{"compound": "Co2PtNi", "space_group": "No. 51", "method": "PBEsol+DMFT", "Sommerfeld coefficient γ [mJ/(mol K²)]": 67.56}